DFT results

Compound & Case & Method & Defect's acceptor level by DD-RSH-CAM, above the valence-band top [eV] & Defect's deepest level by DD-RSH-CAM, from the nearer band edge [eV] & Interstitial hydrogen's donor level below the conduction-band bottom, by DD-RSH-CAM [eV] & Formation energy of interstitial H⁺ at the valence-band top, from H2 gas, by DD-RSH-CAM [eV] \\
\hline
β-Tl$_{2}$TeO$_{3}$ & hydrogen interstitial (H$_{i}$) & the study of a defect in DD-RSH-CAM (with r2SCAN+rVV10's lattice and size correction) & 3.09 & 0.55 & 0.55 & -1.73 \\